Calculations on Cu1 Pd1 Sn2 (space group Pnnm, no. 58) with PET-OMat-S (machine-learned potential) yield a unit cell volume of 160.3 Å³ and a number of atoms in the cell of 8.
Calculations on Ga1 In1 P1 Sb1 (space group Pmm2, no. 25) with r2SCAN+rVV10 yield a unit cell volume of 214.2 Å³, a number of formula units Z of 2 and a volume per atom of 26.77 Å³.
Calculations on Er4 Ga12 Ni1 (space group Im-3m, no. 229) with DFT (r2SCAN) yield a volume of the conventional unit cell of 603.8 Å³, a number of formula units Z of 2 and a volume per atom of 17.76 Å³.
With SevenNet-l3i5 (machine-learned potential), we obtain for As1 La1 O6 Ti1 (space group P312, no. 149) a cell volume V (Z = 1) of 116.4 Å³.
With r2SCAN+rVV10, we obtain for Li2 S3 Si1 (space group Cmc2$_{1}$, no. 36) a volume of the conventional unit cell (24 atoms) of 462.7 Å³ and a volume per atom of 19.28 Å³.
Calculations on Sn3 Zr5 (space group P6$_{3}$/mcm, no. 193) with hybrid DFT (HSE06) yield a volume of the unit cell of 361.1 Å³ and a number of formula units Z of 2.
With rigid-ion Morse (force field), we obtain for Al1 Li1 O2 (space group P3m1, no. 156) a unit-cell volume of 38.73 Å³ and a number of atoms in the cell of 4.
With r2SCAN-L, we obtain for Ca1 O4 Y2 (space group Fd-3m, no. 227) a unit cell volume of 881.7 Å³ and a number of formula units Z of 8.
Calculations on Ba1 Cd2 Sb2 (space group P-3m1, no. 164) with DFT (PBE) yield a volume of the conventional unit cell (5 atoms) of 166.2 Å³.
With DFT (r2SCAN), we obtain for layered perovskite Sr$_{2}$MoO$_{4}$ a unit cell volume of 198.4 Å³ and a number of atoms in the cell of 14.
With r2SCAN+rVV10, we obtain for Fe2 In1 Ti1 (space group P4/mmm, no. 123) (remark: doubtful) a unit-cell volume of 60.57 Å³ and a number of formula units Z of 1.
With hybrid DFT (HSE06), we obtain for Cu3 Sn1 Te4 (space group I-42m, no. 121) a conventional cell volume of 445.5 Å³ and a number of atoms in the cell of 16.
Calculations on Au1 Cs2 O6 Pt1 (space group Fm-3m, no. 225) with DFT (PBE) yield a conventional cell volume (Z = 4) of 617.7 Å³ and a volume per atom of 15.44 Å³.
With r2SCAN-L, we obtain for Si1 Ta1 Ti1 (space group P4/nmm, no. 129) a cell volume V of 99.53 Å³, a number of formula units Z of 2 and a volume per atom of 16.59 Å³.
With MACE-MPA-0 (machine-learned potential), we obtain for ZrNi3Ge4 (space group Pm) a volume of the unit cell of 123.6 Å³, a number of atoms in the cell of 8 and a volume per atom of 15.45 Å³.
With DFT (r2SCAN), we obtain for ordered CaAs$_{0.25}$P$_{1.75}$ (space group Cm, no. 8) a cell volume V of 494.9 Å³ and a number of atoms in the cell of 24.